Calculated properties

Mo2SeS3 in P3m1 | r2SCAN+rVV10 | mass that the first step takes up as O2 4.4 %